Simulation summary

compound & space group & case & method & peak thermoelectric power factor per relaxation time at 300 K [×10¹⁰ W/(m K² s)] & peak thermoelectric power factor per relaxation time at 600 K [×10¹⁰ W/(m K² s)] & peak thermoelectric power factor per relaxation time at 900 K [×10¹⁰ W/(m K² s)] \\
\hline
BaYGe4N7 & P63mc & electrons & r2SCAN with spin–orbit coupling & 2.1 & 5.7 & 10 \\